DFT results

r²SCAN gives NaMg2NpO6 [R3] a n(Np 6d) per atom summed over filled states of 1.8, a band center ε_6d − E_VBM of occupied Np states of -3.40 eV, a n(Np 5f) per atom summed over filled states of 3.5, a band center ε_5f − E_VBM of occupied Np states of -1.83 eV, a n(O 2p) per atom summed over filled states of 4.8 and a band center ε_2p − E_VBM of occupied O states of -1.89 eV.
r2SCAN+rVV10 gives orthorhombic Bi3Sr2 [Pnna, no. 52] a n(Bi 6s) per atom summed over filled states of 1.9, a DOS-weighted average of E − EF over occupied Bi 6s states of -10.60 eV, a n(Bi 6p) per atom summed over filled states of 3.9 and a DOS-weighted average of E − EF over occupied Bi 6p states of -2.09 eV.
r²SCAN gives HfZr3Se6 [C2/m] a n(Hf 5d) per atom summed over filled states of 2.9, a n(Zr 4d) per atom summed over filled states of 3.0, a n(Se 4p) per atom summed over filled states of 4.5 and a DOS-weighted average of E − EF over occupied Se 4p states of -4.28 eV.
r²SCAN gives Sr2PdPt3Zn4 [P-4m2] a n(Pd 4d) per atom summed over filled states of 9.6, a DOS-weighted average of E − EF over occupied Pd 4d states of -2.97 eV, a n(Pt 5d) per atom summed over filled states of 9.5, a DOS-weighted average of E − EF over occupied Pt 5d states of -3.08 eV, a n(Zn 3d) per atom summed over filled states of 10 and a DOS-weighted average of E − EF over occupied Zn 3d states of -7.28 eV.
r²SCAN predicts that rhombohedral Rh3CaSi7 [R-3c, no. 167] has a n(Rh 4d) per atom summed over filled states of 8.4, a DOS-weighted average of E − EF over occupied Rh 4d states of -3.45 eV, a n(Si 3p) per atom summed over filled states of 2.7 and a DOS-weighted average of E − EF over occupied Si 3p states of -4.22 eV.
r²SCAN gives antiperovskite InDy3N a n(Dy 5d) per atom summed over filled states of 1.9, a DOS-weighted average of E − EF over occupied Dy 5d states of -2.40 eV, a n(In 5s) per atom summed over filled states of 1.1, a DOS-weighted average of E − EF over occupied In 5s states of -6.05 eV, a n(In 5p) per atom summed over filled states of 2.5 and a DOS-weighted average of E − EF over occupied In 5p states of -1.89 eV.
r2SCAN+rVV10 gives triclinic C13H12N2O [P-1, no. 2] a n(N 2p) per atom summed over filled states of 3.7 and a band center ε_2p − E_VBM of occupied N states of -4.51 eV.
r²SCAN predicts that cubic Ni16Ti7Sc6 [Fm-3m, no. 225] has a n(Sc 3d) per atom summed over filled states of 1.8, a DOS-weighted average of E − EF over occupied Sc 3d states of -1.80 eV, a n(Ti 3d) per atom summed over filled states of 3.0, a DOS-weighted average of E − EF over occupied Ti 3d states of -2.21 eV, a n(Ni 3d) per atom summed over filled states of 8.8 and a DOS-weighted average of E − EF over occupied Ni 3d states of -2.25 eV.